## KNa2SbBr6 (R3, #146)
r²SCAN+rVV10 results
principal EFG component Vzz at the K site: 0.54 ×10²¹ V/m²
asymmetry parameter of the electric field gradient at K: 0.00
magnitude of e²qQ/h at the K site: 0.789 MHz
highest nuclear quadrupole resonance frequency of potassium: 0.394 MHz
principal EFG component Vzz at the Sb site: -1.32 ×10²¹ V/m²
asymmetry parameter of the electric field gradient at Sb: 0.00

## Y2Pd3Al (P6_3/mmc, #194)
DFT (r2SCAN) results
principal EFG component Vzz at the Al site: -0.53 ×10²¹ V/m²
asymmetry parameter of the electric field gradient at Al: 0.00
magnitude of e²qQ/h at the Al site: 1.90 MHz
highest nuclear quadrupole resonance frequency of aluminum: 0.569 MHz

## BaGeF6 (R-3m)
DFT (r2SCAN) results
principal EFG component Vzz at the Ba site: 10.1 ×10²¹ V/m²
asymmetry parameter of the electric field gradient at Ba: 0.00
magnitude of e²qQ/h at the Ba site: 57.7 MHz
highest nuclear quadrupole resonance frequency of barium: 28.8 MHz
principal EFG component Vzz at the Ge site: -1.01 ×10²¹ V/m²
asymmetry parameter of the electric field gradient at Ge: 0.00

## C13H11N (Pc, #7)
r²SCAN+rVV10 results
principal EFG component Vzz at the N site: -9.56 ×10²¹ V/m²
asymmetry parameter of the electric field gradient at N: 0.30
magnitude of e²qQ/h at the N site: 4.72 MHz
highest nuclear quadrupole resonance frequency of nitrogen: 3.90 MHz

## AgTe2 (Pa-3, #205)
r²SCAN+rVV10 results
principal EFG component Vzz at the Ag site: 1.11 ×10²¹ V/m²
asymmetry parameter of the electric field gradient at Ag: 0.00
principal EFG component Vzz at the Te site: 47.2 ×10²¹ V/m²
asymmetry parameter of the electric field gradient at Te: 0.00

## MnRh5Pt6 (Immm, #71)
DFT (r2SCAN) results
principal EFG component Vzz at the Mn site: -0.14 ×10²¹ V/m²
magnitude of e²qQ/h at the Mn site: 1.13 MHz
highest nuclear quadrupole resonance frequency of manganese: 0.319 MHz

## NiIr8 (I4/mmm, #139)
DFT (r2SCAN) results
principal EFG component Vzz at the Ni site: -0.25 ×10²¹ V/m²
asymmetry parameter of the electric field gradient at Ni: 0.00
magnitude of e²qQ/h at the Ni site: 0.963 MHz
highest nuclear quadrupole resonance frequency of nickel: 0.482 MHz

## Cs3Np2Cl9 (R-3c)
r²SCAN+U results
principal EFG component Vzz at the Cs site: -3.16 ×10²¹ V/m²
asymmetry parameter of the electric field gradient at Cs: 0.11
magnitude of e²qQ/h at the Cs site: 0.262 MHz
highest nuclear quadrupole resonance frequency of cesium: 0.056 MHz